First-principles data

Crystal	Symmetry	Functional	Result
NiCu2AuSn2	I4mm	GGA-PBEsol	unit cell volume 193.8 Å³; number of formula units Z 2; volume per atom 16.15 Å³
Nb2TiVS8	Cm, #8	GGA-PBEsol	unit cell volume 496.3 Å³; number of atoms in the cell 24; volume per atom 20.68 Å³
MgHgSiGeAs4	I-4, #82	optPBE-vdW	unit cell volume 409.5 Å³; number of formula units Z 2
Sn4As2Se	P-3m1, #164	r2SCAN+rVV10	unit cell volume 1620 Å³; number of atoms in the cell 63
CsPbAs	R3m, #160	PET-OMAD-S (machine-learned potential)	unit cell volume (hexagonal axes) 327.4 Å³; number of atoms in the cell 9
ZrGeSb	P4/nmm, #129	DFT-LDA	unit cell volume (6 atoms) 121.3 Å³; volume per atom 20.22 Å³
CrMnRu	Imma, #74	r2SCAN meta-GGA	unit cell volume (12 atoms) 146.5 Å³
Ga2AlSb3	P31m, #157	GGA-PBEsol	unit cell volume (12 atoms) 344.6 Å³
ZnAs2	P2_1/c, #14	GGA-PBE	unit cell volume (24 atoms) 582.0 Å³; volume per atom 24.25 Å³
C16H10ZnN4S4	C2	rVV10	unit cell volume 836.3 Å³; number of atoms in the cell 70
ScSi2	Cmcm, #63	GGA-PBEsol	unit cell volume 194.4 Å³; number of atoms in the cell 12
Pb2Sc4N3	P-3m1, #164	r2SCAN meta-GGA	unit cell volume (9 atoms) 150.0 Å³
NaCrO2(SO4)	C2/m	r2SCAN+U	unit cell volume 450.4 Å³; number of formula units Z 4; volume per atom 12.51 Å³
GaGeP	P3m1, #156	r2SCAN meta-GGA	unit cell volume 253.7 Å³; number of formula units Z 4; volume per atom 21.14 Å³
In4AsP3	P-43m, #215	DFT-LDA	unit cell volume 202.0 Å³; number of formula units Z 1
Ca2CuIn3	Cm, #8	r2SCAN meta-GGA	unit cell volume 296.0 Å³; number of atoms in the cell 12
Sn2Ge5Si	Ama2, #40	DFT-LDA	unit cell volume 796.0 Å³; number of formula units Z 4; volume per atom 24.88 Å³
HfZrW2Ge2	I4mm, #107	r2SCAN+SOC	unit cell volume 211.6 Å³; number of formula units Z 2
Li2O	P4_2/mnm, #136	OFR2	unit cell volume (Z = 2) 56.26 Å³; volume per atom 9.376 Å³
CsPt4Ga3	P4/mmm, #123	r2SCAN+rVV10	unit cell volume (8 atoms) 170.2 Å³
Hf2ZrGaN	Cmcm	r2SCAN meta-GGA	unit cell volume 331.6 Å³; number of atoms in the cell 20
ZrH	Pm-3, #200	r2SCAN meta-GGA	unit cell volume 199.4 Å³; number of formula units Z 8
VWB4	Immm	GGA-PBEsol	unit cell volume (Z = 2) 98.42 Å³
MgCd2Te3	Cmc2_1, #36	HSE06 hybrid DFT	unit cell volume 834.7 Å³; number of atoms in the cell 24; volume per atom 34.78 Å³
PdCu3Zn4	I4/mmm, #139	r2SCAN meta-GGA	unit cell volume (Z = 2) 206.1 Å³
Hf3Sn	Pm-3n, #223	r2SCAN+SOC	unit cell volume (8 atoms) 172.3 Å³; volume per atom 21.53 Å³
Si2GeSn	P3m1, #156	GGA-PBEsol	unit cell volume (4 atoms) 95.65 Å³
Hf2Ag3B3	Cmcm, #63	r2SCAN meta-GGA	unit cell volume 428.5 Å³; number of atoms in the cell 32
MnInO3	P6_3cm, #185	r2SCAN meta-GGA	unit cell volume 344.7 Å³; number of atoms in the cell 30
BaZn2P2	P-3m1, #164	r2SCAN+rVV10	unit cell volume (5 atoms) 108.9 Å³
Pb2ZrTiO6	I4mm, #107	vdW-DF-cx	unit cell volume (20 atoms) 266.8 Å³
ZrSiSe	P4/nmm, #129	r2SCAN meta-GGA	unit cell volume (6 atoms) 111.7 Å³